Sr2InGaS5 (space group Cmc2_1) by r2SCAN => hull distance 20 meV/atom, cohesive energy 4.19 eV atom⁻¹, ρ 4.10 g/cm3
CoB (space group Cmcm), sheared by +2.25% between the [010] and [100] axes by PBEsol => lowest ω_opt(Γ) (< 0 if imaginary) 202.8 1/cm
Y6PdZn (space group I4/mmm) by r2SCAN => total magnetic moment per atom 0.00 μB/atom
AlSi2Te6 (space group C2/c) by r2SCAN+rVV10 => E_f -0.10 eV atom⁻¹
amorphous silicon germanium aluminum oxide (Ge/(Si+Ge+Al) = 0.27, Al/(Si+Ge+Al) = 0.19) by r2SCAN+rVV10 (remark: a learned potential made the glass; the cells have voids) => mass density 2.70 g/cm3
Sc6P3SeS2 (space group C2/m) by r2SCAN => stiffness coefficient c44 92.7 GPa, stiffness coefficient c55 60.9 GPa, stiffness coefficient c66 57.4 GPa, stiffness coefficient c15 17.5 GPa, stiffness coefficient c25 -7.9 GPa, stiffness coefficient c35 -5.4 GPa
Pt3ZrTeSe7 (space group P3m1), S substituting for Se (site 7 of 7), 1 in 21 by r2SCAN+D3(BJ) (remark: doubtful: the average over energy may be far from the value at the Fermi level itself, and can even change the other way) => average DOS within approximately ±0.4 eV of the Fermi level 0.210 states/eV per atom
Sr(BF4)2 (space group P-3m1) by r2SCAN+rVV10 and r2SCAN => Froehlich coupling parameter of the electron polaron 4.54, electron polaron binding energy Ep 246 meV, electron effective mass including polaronic renormalisation 2.3 m₀, valence-band Fröhlich constant 15.1, mean energy of the longitudinal polar phonons 51 meV
Mg2ZnAl (space group Pmmm) by r2SCAN => first-neighbor distance r(Mg–Mg) 2.91 Å, Mg–Zn nearest-neighbor distance 2.93 Å, Zn–Al nearest-neighbor distance 2.95 Å
CrV3Se6 (space group P-1), (30-2) surface, ending in CrV3Se6 over CrV3Se6 by r2SCAN => workfunction 5.26 eV
MgGeP2 (space group I-42d) by PBEsol => average volume per atom 21.9 A^3/atom
In2Tc2O7 (space group Fd-3m) by r2SCAN => energy gain of the lowest magnetic state found (collinear or noncollinear) over the trial's own order 0.0 meV per magnetic atom, energy gain of noncollinear order at fixed geometry 0.0 meV per magnetic atom, E(lowest collinear) − E(noncollinear) 0.0 meV per magnetic atom, noncoplanar stabilization energy relative to the most stable coplanar or collinear spin configuration 0.0 meV per magnetic atom, energy of the FM state above the lowest magnetic order (collinear or noncollinear) 17 meV per magnetic atom, net magnetization μ₀M with unconstrained spin directions 0.00 T
Hf3ZrO8 (space group I-42m) by r2SCAN => temperature coefficient of the valence band edge at 300 K (fixed lattice) 0.43 meV/K, ZPR_v at fixed lattice constants 250 meV, VBM renormalization at 300 K without thermal expansion 325 meV
Ni3TiO5 (space group Cm) by r2SCAN+U => total magnetic moment per atom 0.00 μB/atom
cubic langbeinite Rb2Cd2(SO4)3 by r2SCAN shifted to the HSE06 gap => photon energy hν at the 10 per micron onset of direct absorption 7.59 eV, α_direct at λ = 589 nm 0.00 per μm, maximum theoretical PV efficiency for a 0.5-micrometer-thick absorber (direct absorption only) 0.0 %
L12 TiZn3 (space group Pm-3m) by r2SCAN => electron occupation of the 3d subshell per titanium atom 3.5, occupied Ti 3d band center relative to the Fermi level -1.39 eV, electron occupation of the 3d subshell per zinc atom 10, occupied Zn 3d band center relative to the Fermi level -7.39 eV
Hf3Ir6Si5 (space group Pmmn) by r2SCAN => density of states at the Fermi energy including spin-orbit interaction 0.25 per eV per atom, E_coh (SOC) 6.66 eV atom⁻¹
KVHBP2O9 (space group P-1) by r2SCAN+U => stiffness coefficient c11 144 GPa, stiffness coefficient c12 39.4 GPa, stiffness coefficient c13 46.8 GPa, stiffness coefficient c22 80.3 GPa, stiffness coefficient c23 56.9 GPa, stiffness coefficient c33 141 GPa
BiAsTeSe2 (space group R3m) by r2SCAN+rVV10 => total magnetic moment per atom 0.00 μB/atom
NaCl-type YbP by vdW-DF2 => G_iso 35.2 GPa, isotropic Young's modulus 88.2 GPa, Poisson's ratio (polycrystalline average) 0.254, elastic tensor component C11 137 GPa, elastic tensor component C12 21.2 GPa, elastic tensor component C13 21.2 GPa; vs lab value: C11 = 270.3 GPa (NaCl structure, single crystal, Brillouin scattering), C12 = 150.4 GPa (NaCl structure, single crystal, Brillouin scattering)
Au2ZrAl (space group Fm-3m) by r2SCAN => real part ε1 of the complex permittivity for 633 nm light -1.5, ε2 at 633 nm 22
NiPd3AlGe3 (space group Pm) by r2SCAN => ρ 8.49 g/cm3, E_hull (compound itself excluded from the hull) 51 meV/atom, cohesive energy 4.48 eV atom⁻¹, electronic density of states at the Fermi level N(EF) 0.24 per eV per atom
tetragonal Ti5Si4(001)/tetragonal LaOF(001) stack by r2SCAN+rVV10 => shortest interfacial contact distance 1.95 Å, interface dipole potential 0.288 eV
MgNi2P2 (space group I4/mmm), iron substitutional on nickel (Fe(Ni)), 1 out of 10 by LDA => average DOS within approximately ±0.4 eV of the Fermi level 0.465 states/eV per atom